DFT results

Calculations on a (100)-oriented Ru2V5 surface [C2/m, No. 12] (9.3 Å slab) with BLYP yield a vacuum work function of 3.09 eV. Calculations on the (20-21) surface of LaCo6Si4 [P-6m2] (ending in CoSi over Co) with DFT (r2SCAN) yield a vacuum work function of 4.01 eV. Calculations on a (110)-oriented Al12AuY4 surface [Im-3m, No. 229] (2 Al termination above Y2AuAl2) with DFT (r2SCAN) yield a vacuum work function of 4.41 eV. Calculations on the (107) surface of Au2Be [I4/mmm] with DFT (LDA) yield a vacuum work function of 5.38 eV. Calculations on a (0001)-oriented LuLaO2 surface [R-3m, No. 166] with DFT (r2SCAN) yield a vacuum work function of 3.14 eV. Calculations on a (112)-oriented Re2PrSiC surface [Cmcm, No. 63] with DFT (r2SCAN) yield a vacuum work function of 3.95 eV. With DFT (LDA), we obtain for the (110) surface of Pd2AgSb [Fm-3m] (4.6 Å film) a vacuum work function of 4.73 eV. With DFT (r2SCAN), we obtain for a (0001)-oriented Pb2Ti6O surface [P-3m1, No. 164] (half a plane of O termination above Pb) a vacuum work function of 4.15 eV. Calculations on a (112)-oriented Bi2LaLi surface [P4/nmm, No. 129] with r2SCAN+rVV10 yield a vacuum work function of 4.10 eV. With DFT (r2SCAN), we obtain for a (100)-oriented L21 AlNbRu2 surface (half a plane of Ru termination above NbAl) a vacuum work function of 3.60 eV. Calculations on a (001) film of Nb2Ru (about 10 Å thick, with Ta for the outermost Nb) with HISS yield a vacuum work function of 4.37 eV. Calculations on the (101) surface of Ho6Co2Al [Immm] (ending in Al over Co) with DFT (r2SCAN) yield a vacuum work function of 3.95 eV.